Simulation summary

Crystal & Symmetry & Theory & Result \\
\hline
potassium sodium chromium chloride (K₃NaCrCl₆) & No. 166 & r2SCAN meta-GGA & cell volume (hexagonal axes, Z = 3) 949.2 Å³ \\
intermetallic Ca₄NiSn₈ & No. 25 & r2SCAN meta-GGA & unit cell volume 340.2 Å³; number of atoms in the cell 13 \\